First-principles data

r2SCAN+rVV10 and r2SCAN run on MgGaAlTe2Se2 (C2) (remark: signs depend on the cell's orientation) finished: piezoelectric stress constant (e14) = 0.01 C/m², piezoelectric stress constant (e16) = 0.11 C/m², piezoelectric stress constant (e21) = 0.19 C/m², piezoelectric stress constant (e22) = -0.03 C/m², piezoelectric stress constant (e23) = -0.12 C/m², piezoelectric stress constant (e25) = 0.02 C/m²
DFT-LDA run on Ge3 S3 Se2 Sn2 (Cm) (remark: doubtful: it includes the strain energy of another functional's geometry) finished: E_form = -0.35 eV atom⁻¹
r2SCAN+rVV10 run on K2 S5 (P2₁2₁2₁) finished: elastic constant C44 = 8.7 GPa, elastic constant C55 = 8.7 GPa, elastic constant C66 = 9.1 GPa
r²SCAN run on Mg1 Ni1 Rh2 (I4̄m2) finished: ⟨ε2^inter⟩ (800–2500 nm) = 65
r²SCAN run on ThRh2B2C (I4/mmm) finished: main component Vzz of the EFG tensor at Th = 3.17 ×10²¹ V/m², electric field gradient asymmetry η at the thorium nucleus = 0.00, modulus of the thorium nuclear quadrupole coupling e²Qq/h = 239 MHz, highest Th NQR frequency = 71.6 MHz, main component Vzz of the EFG tensor at Rh = 18.0 ×10²¹ V/m², electric field gradient asymmetry η at the rhodium nucleus = 0.00
HSE06 + SOC run on Cl1 O3 Tl1 (R3m), mobile holes (h⁺) finished: thermopower S with 1e+18 carriers/cm³ at 600 K = 804 uV/K, thermopower S with 1e+19 carriers/cm³ at 600 K = 606 uV/K, thermopower S with 1e+20 carriers/cm³ at 600 K = 409 uV/K, thermopower S with 1e+21 carriers/cm³ at 600 K = 219 uV/K
r²SCAN run on Cu2 F8 La1 (C2) finished: crystallographic density Dx = 4.85 g/cc
GGA-PBEsol run on Ge1 N1 O2 Y1 (Imma) finished: V/N = 10.7 Å3/atom
r2SCAN+rVV10 with HSE06 band edges run on NdOCl(001) [P4/nmm]/Si(100) [Fd3̄m] heterojunction, lattice match 4 (remark: 4f levels left out) finished: valence band offset (NdOCl relative to Si) = -2.94 eV, conduction band offset (NdOCl relative to Si) = 1.89 eV
r²SCAN run on C (Fd-3m), N on C's site next to Si on C's site finished: (+/0) CTL above the VBM = 2.75 eV, (0/−) CTL above the VBM = 3.71 eV
r²SCAN run on Y2Ti2Fe15 (R-3m) finished: Drude plasma energy ħΩ_p = 3.00 eV, rms Fermi velocity ⟨v_F²⟩^(1/2) = 3.29 ×10⁵ m/s, ρλ = 21.4 ×10⁻¹⁶ Ω m², smallest principal plasma frequency = 2.90 eV, largest intraband plasma frequency = 3.18 eV, ρ × λ (best axis) = 19.1 ×10⁻¹⁶ Ω m²
r2SCAN + SOC run on Cl2 Tl1 (I4₁/a), mobile holes (h⁺) (remark: The holes are so heavy that they may hop rather than move in bands, which the calculation assumes) finished: thermopower S with 1e+18 carriers/cm³ at 900 K = 817 uV/K, thermopower S with 1e+19 carriers/cm³ at 900 K = 619 uV/K, thermopower S with 1e+20 carriers/cm³ at 900 K = 420 uV/K, thermopower S with 1e+21 carriers/cm³ at 900 K = 223 uV/K